Task: estimate the GGA-PBEsol result for SrCa<sub>3</sub>Zn<sub>2</sub>P<sub>4</sub> (space group Amm2).
Answer: unit cell volume 518.9 Å³ and number of formula units Z 2

Task: estimate the r²SCAN result for lambda-Ta2O5 (space group Pbam).
Answer: cell volume V (Z = 2) 172.3 Å³

Q: What does r2SCAN-L give for Cr<sub>3</sub>Sn (space group Pm-3n)?
A: The cell volume (Z = 2) is 107.9 Å³.

Q: What does r²SCAN give for LiBSe2 (space group I-42d)?
A: The volume of the conventional unit cell is 284.4 Å³ and the number of atoms in the cell is 16.